First-principles data

According to r2SCAN+SOC, electrons in Ba3SrTa2O9 (P-3m1) has a Seebeck coefficient at 600 K (doping 1e+18 per cm³) of -694 μV/K, a Seebeck coefficient at 600 K (doping 1e+19 per cm³) of -497 μV/K, a Seebeck coefficient at 600 K (doping 1e+20 per cm³) of -308 μV/K and a Seebeck coefficient at 600 K (doping 1e+21 per cm³) of -138 μV/K.

According to HSE, NaLa5Te8 (I-4) has a theoretical least direct gap of 1.75 eV, a density of 6.38 g/cm³ and an energy above competing phases of -2 meV/atom.

At the PET-OMAD-S (machine-learned potential) level, Au₃Ag₃In₂Sb₂ (P2₁/m) (2/2 SL) (remark: doubtful: it relaxed to a cell whose proportions differ from the given one's by over 8%) shows a bulk modulus of 84 GPa.

According to r²SCAN, BiZnMg₃ (P2₁/m) (remark: metallic, and in good metals electrons carry most of the heat) has a bulk over shear modulus of 2.53, a longitudinal sound speed of 3.58 km/s, a transverse sound speed of 1.82 km/s, a mean sound speed of 2.04 km/s, a Debye temperature of 214 K and a minimum lattice thermal conductivity of 0.50 W/(m K).